Computed values

Task: estimate the r2SCAN with HSE06 band edges result for MgCu2 on CdZnTe2(001) (remark: this method failed its lab check).
Answer: electron barrier height 0.64 eV and hole barrier height 0.84 eV

Q: What does r2SCAN give for the (113) face of Hf2NiAl8 (space group P4/mmm) (top layer 2 Al, then HfAl)?
A: The scalar surface stress ½ Tr f (positive if tensile) is 3.0 N/m.

Q: What does r2SCAN+rVV10 give for Cs2MnSiS4 (space group Fddd)?
A: The magnetization M is 0.0 μB/atom.

Q: What does r2SCAN give for Sc2AsTe (space group R3m)?
A: The ε2^inter(3 eV) is 11 and the ε2^inter(5 eV) is 8.3.